DFT results

| crystal | symmetry | theory | remark | result |
|---|---|---|---|---|
| AgZnVSO3 | P1 | DFT (r2SCAN) | - | unit cell volume 118.1 Å³; number of formula units Z 1; volume per atom 16.87 Å³ |
| Ta3Ni | Pm-3n | DFT-PBE | - | cell volume V 132.3 Å³; number of atoms in the cell 8; volume per atom 16.54 Å³ |
| Au2RuO6 | P-1 | DFT (r2SCAN) | - | volume of the conventional unit cell (18 atoms) 294.8 Å³ |
| MgCdZn8Se10 | Pm | DFT-PBEsol | - | volume of the conventional unit cell 464.2 Å³; number of formula units Z 1 |
| LaNiO2 | R-3m | DFT-PBEsol | - | unit cell volume (hexagonal axes, 12 atoms) 210.0 Å³ |
| Tl2SbCl3F2 | P-1 | r2SCAN+rVV10 | - | cell volume V (Z = 3) 586.8 Å³ |
| platinum (Pt) | - | RPBE | - | cell volume V 63.64 Å³; number of atoms in the cell 4; volume per atom 15.91 Å³ |
| ZrIr2Zn | Fm-3m | r2SCAN+SOC | - | cell volume 250.5 Å³; number of atoms in the cell 16 |
| La2Pt2Hg | Immm | DFT (r2SCAN) | doubtful: it relaxed to a cell whose proportions differ from the given one's by over 8% | unit-cell volume 245.3 Å³; number of atoms in the cell 10 |
| B11 TiAg | - | OFR2 | - | volume of the conventional unit cell (Z = 2) 67.08 Å³; volume per atom 16.77 Å³ |
| ordered Hg0.5Zn0.5Te | P6_3mc | Stillinger-Weber (force field) | - | volume of the unit cell 247.1 Å³; number of atoms in the cell 8 |
| InNbCN | P-6m2 | DFT (r2SCAN) | - | unit cell volume 96.89 Å³; number of atoms in the cell 8 |
| Sr3In8Sn3 | Immm | r2SCAN+rVV10 | - | volume of the conventional unit cell (28 atoms) 795.8 Å³ |
| FrK3Br4 | Cmmm | DFT-PBEsol | - | conventional cell volume 623.2 Å³; number of formula units Z 2 |
| Ba2MnCoO6 | P4/mmm | SevenNet-0 (machine-learned potential) | - | conventional cell volume (10 atoms) 128.4 Å³; volume per atom 12.84 Å³ |
| Ta3GeAs5 | C2 | PET-OMat-S (machine-learned potential) | - | volume of the conventional unit cell (18 atoms) 305.0 Å³ |